Simulation summary

[r2SCAN+U] KVP2O7 (P2_1/c): field gradient Vzz (K) = -1.32 ×10²¹ V/m², field gradient's asymmetry (K) = 0.38, quadrupole coupling size (K) = 1.92 MHz, highest NQR line (K) = 0.983 MHz, field gradient Vzz (V) = -8.77 ×10²¹ V/m², field gradient's asymmetry (V) = 0.12
[r2SCAN+U+rVV10] titanium chloride TiCl3 (C2/m): field gradient Vzz (Ti) = 6.59 ×10²¹ V/m², field gradient's asymmetry (Ti) = 0.01, quadrupole coupling size (Ti) = 39.3 MHz, highest NQR line (Ti) = 8.43 MHz
[r2SCAN] CuAg5 intermetallic (C2/m): field gradient Vzz (Cu) = -0.39 ×10²¹ V/m², field gradient's asymmetry (Cu) = 0.55, quadrupole coupling size (Cu) = 2.05 MHz, highest NQR line (Cu) = 1.08 MHz
[r2SCAN+U+rVV10] Tl2Cu(SeO3)2 (C2/m): field gradient Vzz (Se) = -35.0 ×10²¹ V/m², field gradient's asymmetry (Se) = 0.07
[r2SCAN+rVV10] Cs2AgCmI6 (Fm-3m): field gradient Vzz (Cs) = 0.00 ×10²¹ V/m², field gradient Vzz (Ag) = 0.00 ×10²¹ V/m², field gradient Vzz (I) = 19.5 ×10²¹ V/m², field gradient's asymmetry (I) = 0.00, quadrupole coupling size (I) = 325 MHz, highest NQR line (I) = 97.4 MHz
[r2SCAN] Nb2Rh5Ga (Pbam): field gradient Vzz (Nb) = -2.02 ×10²¹ V/m², field gradient's asymmetry (Nb) = 0.77, quadrupole coupling size (Nb) = 15.6 MHz, highest NQR line (Nb) = 2.47 MHz, field gradient Vzz (Ga) = 3.84 ×10²¹ V/m², field gradient's asymmetry (Ga) = 0.40
[r2SCAN+rVV10] potassium thallium indium iodide KTl3In2I6 (C2/m): field gradient Vzz (K) = 0.063 ×10²¹ V/m², field gradient's asymmetry (K) = 0.07, quadrupole coupling size (K) = 0.091 MHz, highest NQR line (K) = 0.046 MHz, field gradient Vzz (In) = 0.051 ×10²¹ V/m², field gradient's asymmetry (In) = 0.07
[r2SCAN+U] magnesium manganese oxide Mg2Mn3O8 (R-3m): field gradient Vzz (Mg) = -0.83 ×10²¹ V/m², field gradient's asymmetry (Mg) = 0.00, quadrupole coupling size (Mg) = 4.02 MHz, highest NQR line (Mg) = 1.20 MHz, field gradient Vzz (Mn) = 2.57 ×10²¹ V/m², field gradient's asymmetry (Mn) = 0.59